Simulation summary

formula & space group & system & method & remark & result \\
\hline
CsH₂N & Cm & under biaxial strain of -1% in the (100) plane & PET-MAD-S 1.6 (machine-learned potential) & doubtful: it relaxed to a cell whose proportions differ from the given one's by over 8% & lowest optical phonon at the zone centre (negative if imaginary) 84.22 cm⁻¹ \\
La₆IrO₁₂ & R3̄ & ε_[0001] = +1.6%, uniaxial & r²SCAN & - & lowest optical phonon at the zone centre (negative if imaginary) 84.20 cm⁻¹ \\
MoSi2-type Ti₂Pd & I4/mmm & - & LDA & - & lowest optical phonon at the zone centre (negative if imaginary) 160.4 cm⁻¹ \\
Mg₄SSe₂Te & P4̄m2 & +1.6% strain along [110], no Poisson relaxation & PBEsol & - & lowest optical phonon at the zone centre (negative if imaginary) 49.19 cm⁻¹; mean electronic relative permittivity 4.923; long-wavelength refractive index (mean over directions) 2.219 \\
LaPtP & P63/mmc & - & SevenNet-0 (machine-learned potential) & - & lowest optical phonon at the zone centre (negative if imaginary) 53.23 cm⁻¹ \\
BaSrSc₄O₈ & P3̄1m & - & PBEsol & - & lowest optical phonon at the zone centre (negative if imaginary) -62.60 cm⁻¹ \\
In₂GaP₃ & P3m1 & under biaxial strain of -0.75% in the (0001) plane & PBEsol & - & lowest optical phonon at the zone centre (negative if imaginary) 46.27 cm⁻¹; mean lattice thermal conductivity at 300 K 33.19 W/(m K); lattice thermal conductivity across the c axis at 300 K 33.93 W/(m K); lattice thermal conductivity along the c axis at 300 K 31.71 W/(m K); mean lattice thermal conductivity at 300 K with a single isotope of each element 33.78 W/(m K) \\
V₂WMo & Fm3̄m & under 3 GPa & PET-MAD-S 1.6 (machine-learned potential) & - & lowest optical phonon at the zone centre (negative if imaginary) 181.3 cm⁻¹ \\
AuNiO₂ & P6₃/mmc & - & MACE-MPA-0 (machine-learned potential) & - & lowest optical phonon at the zone centre (negative if imaginary) 53.51 cm⁻¹ \\
LaAlSe2 & Pmn21 & - & PBEsol & - & lowest optical phonon at the zone centre (negative if imaginary) 71.09 cm⁻¹; mean electronic relative permittivity 14.22; long-wavelength refractive index (mean over directions) 3.771 \\
Cs₂Sn₂PSb & P3m1 & - & PBEsol & - & lowest optical phonon at the zone centre (negative if imaginary) 34.28 cm⁻¹ \\
Mg₆SO₃Se₂ & P1 & under biaxial strain of +1% in the (100) plane & PBEsol & - & lowest optical phonon at the zone centre (negative if imaginary) 64.48 cm⁻¹; mean electronic relative permittivity 4.530; long-wavelength refractive index (mean over directions) 2.128 \\
MgLaAg₂Zn₂ & P3̄m1 & - & PBEsol & - & lowest optical phonon at the zone centre (negative if imaginary) 56.87 cm⁻¹ \\
TaZnGaMg & I4̄m2 & - & HSE06 & - & lowest optical phonon at the zone centre (negative if imaginary) 114.6 cm⁻¹ \\
K₂CaZnF₆ & Fm3̄m & - & PBEsol & - & lowest optical phonon at the zone centre (negative if imaginary) -71.17 cm⁻¹; mean electronic relative permittivity 2.225; long-wavelength refractive index (mean over directions) 1.492; birefringence (extraordinary less ordinary index) 0.000 \\
Ba3MoO6 & C2/m & +2% biaxial strain in the (010) plane & PBEsol & - & lowest optical phonon at the zone centre (negative if imaginary) 71.76 cm⁻¹; mean electronic relative permittivity 4.911; long-wavelength refractive index (mean over directions) 2.216 \\
La₃LuS₄ & Cmmm & - & PET-OMAD-S (machine-learned potential) & - & lowest optical phonon at the zone centre (negative if imaginary) 57.12 cm⁻¹ \\
K₂H₆SiO₆ & R3̄ & - & PBEsol & - & lowest optical phonon at the zone centre (negative if imaginary) 100.8 cm⁻¹; mean electronic relative permittivity 2.672; long-wavelength refractive index (mean over directions) 1.635; birefringence (extraordinary less ordinary index) 0.019 \\
Mg2Hg3S5 & R-3m & - & PET-OMat-S (machine-learned potential) & - & lowest optical phonon at the zone centre (negative if imaginary) -118.1 cm⁻¹ \\
Mg2Cd5S7 & R3m & - & HSE06 & - & lowest optical phonon at the zone centre (negative if imaginary) 24.73 cm⁻¹ \\
Mn₄Al₃ & I4/mmm & - & r²SCAN & - & lowest optical phonon at the zone centre (negative if imaginary) 150.7 cm⁻¹ \\
rock-salt ScSe & Fm-3m & +2% biaxial strain in the (001) plane & r²SCAN & - & lowest optical phonon at the zone centre (negative if imaginary) 206.7 cm⁻¹ \\
chalcopyrite AgTlSe₂ & - & - & PET-MAD-S 1.6 (machine-learned potential) & - & lowest optical phonon at the zone centre (negative if imaginary) 21.84 cm⁻¹ \\
beta-InSe & - & - & PET-OMAD-S+D3(BJ) (machine-learned potential) & - & lowest optical phonon at the zone centre (negative if imaginary) 13.50 cm⁻¹ \\
Cd₅SSe₃Te & R3m & under 4 GPa & PET-OMAD-S (machine-learned potential) & - & lowest optical phonon at the zone centre (negative if imaginary) 13.16 cm⁻¹ \\
GeSb₂S₄ & R3̄m & under biaxial strain of -2% in the (0001) plane & r2SCAN+rVV10 & - & lowest optical phonon at the zone centre (negative if imaginary) 41.68 cm⁻¹ \\
RbLaSnBr6 & P312 & - & r²SCAN & - & lowest optical phonon at the zone centre (negative if imaginary) 11.06 cm⁻¹; mean electronic relative permittivity 3.187; long-wavelength refractive index (mean over directions) 1.785; birefringence (extraordinary less ordinary index) -0.163 \\
Ge₃CO₈ & P1 & in the Si₃CO₈ lattice & HSE06 & - & lowest optical phonon at the zone centre (negative if imaginary) 23.74 cm⁻¹ \\
GaAl₅P₆ & P4̄m2 & under 1 GPa & PBEsol & - & lowest optical phonon at the zone centre (negative if imaginary) 76.44 cm⁻¹; mean lattice thermal conductivity at 300 K 42.16 W/(m K); lattice thermal conductivity across the c axis at 300 K 47.71 W/(m K); lattice thermal conductivity along the c axis at 300 K 31.07 W/(m K); mean lattice thermal conductivity at 300 K with a single isotope of each element 42.65 W/(m K) \\
V2MoPd & P4/mmm & - & r²SCAN & - & lowest optical phonon at the zone centre (negative if imaginary) 135.5 cm⁻¹ \\
ScTiW₄ & F4̄3m & in the ScTiFe₄ lattice & PBEsol & - & lowest optical phonon at the zone centre (negative if imaginary) 110.6 cm⁻¹ \\
Sr₂Zn₄GaSnGe₂ & Amm2 & - & HSE06 & - & lowest optical phonon at the zone centre (negative if imaginary) 33.68 cm⁻¹ \\